DFT results

Crystal, Symmetry, System, Functional, MLIP harmonic CV(298 K) [J/(mol K)]
monoclinic RhNb2O7, "P21/c, No. 14", -, "PET-OMat, harmonic, at constant volume, on a structure that the potential relaxed and DFT didn't", 189
hexagonal In2WN2, "P63/mmc, No. 194", -, "PET-MAD, harmonic, at constant volume, on a structure that the potential relaxed and DFT didn't", 101.5
monoclinic Ag2CdSnSeS3, "Cm, No. 8", -, "a learned potential, harmonic, at constant volume, without any electrons' part, on a structure that the potential relaxed and DFT didn't", 185.6
orthorhombic CaGeO3, "Pbca, No. 61", -, "a learned potential, harmonic, at constant volume, without any electrons' part, on a structure that the potential relaxed and DFT didn't", 92.0
trigonal Sr7Mg5Cd12As16, "P-3m1, No. 164", element: Mg, "a learned potential, harmonic, at constant volume, without any electrons' part, on a structure that the potential relaxed and DFT didn't", 956
monoclinic Mo3As5, "C2/m, No. 12", -, "PET-MAD, harmonic, at constant volume, on a structure that the potential relaxed and DFT didn't", 186.4
orthorhombic Ca2GaSnN3, "Pnma, No. 62", -, "PET-MAD, harmonic, at constant volume, on a structure that the potential relaxed and DFT didn't", 144.2
triclinic NiW2O7, "P-1, No. 2", -, "PET-OMat, harmonic, at constant volume, on a structure that the potential relaxed and DFT didn't", 185
triclinic Tl2Sb2TeS3, "P-1, No. 2", -, "a learned potential, harmonic, at constant volume, on a structure that the potential relaxed and DFT didn't", 191.2
monoclinic La2SiN2S2, "C2/c, No. 15", -, "PET-MAD, harmonic, at constant volume, on a structure that the potential relaxed and DFT didn't", 137.9
monoclinic Ti4C, "C2/m, No. 12", -, "PET-MAD, harmonic, at constant volume, on a structure that the potential relaxed and DFT didn't", 104.0
triclinic CuAuO(SeO3), "P-1, No. 2", -, "PET-OMat, harmonic, at constant volume, on a structure that the potential relaxed and DFT didn't", 140.7
orthorhombic Ti3N2, "Immm, No. 71", -, "a learned potential, harmonic, at constant volume, without any electrons' part, on a structure that the potential relaxed and DFT didn't", 91.5
cubic ScTa3N6, "Ia-3, No. 206", -, "PET-MAD, harmonic, at constant volume, on a structure that the potential relaxed and DFT didn't", 182
orthorhombic Ta2ON2, "Cmc21, No. 36", -, "PET-MAD, harmonic, at constant volume, on a structure that the potential relaxed and DFT didn't", 93.5
monoclinic YNi2F7, "P21, No. 4", -, "PET-OMat, harmonic, at constant volume, on a structure that the potential relaxed and DFT didn't", 214
tetragonal Sc2TaRu4Ge, "P4/mmm, No. 123", element: Ge, "a learned potential, harmonic, at constant volume, on a structure that the potential relaxed and DFT didn't", 184.8
cubic TaTc, "Pm-3m, No. 221", -, "a learned potential, harmonic, at constant volume, without any electrons' part, on a structure that the potential relaxed and DFT didn't", 46.6
orthorhombic Ti3WMo2B4, "Amm2, No. 38", element: B, "a learned potential, harmonic, at constant volume, on a structure that the potential relaxed and DFT didn't", 189